Simulation summary

Formula; Symmetry; Method; Result
Ca6SeSTe4; C2/m; PET-MAD-S 1.6 (machine-learned potential); "unit-cell volume 713.6 Å³; number of atoms in the cell 24"
Lu4Ni2PbGe4; C2/m; r2SCAN meta-GGA; "unit-cell volume 420.2 Å³; number of atoms in the cell 22"
CaNi4P3; P4/mmm; r2SCAN meta-GGA; "unit-cell volume 105.3 Å³; number of formula units Z 1"
Nb3W; Cmme; r2SCAN meta-GGA; "unit-cell volume 278.6 Å³; number of atoms in the cell 16"
Ti2InS; R3m; r2SCAN meta-GGA; "unit-cell volume (hexagonal axes) 212.2 Å³; number of formula units Z 3; volume per atom 17.68 Å³"
Mg2Ti3In; Amm2; r2SCAN meta-GGA; "unit-cell volume 231.0 Å³; number of atoms in the cell 12"
Al4GaN5; Immm; MS-PBEl; "unit-cell volume 171.9 Å³; number of formula units Z 2; volume per atom 8.595 Å³"
La2Pd5Zn2; P4/mmm; r2SCAN meta-GGA; "unit-cell volume 169.9 Å³; number of atoms in the cell 9"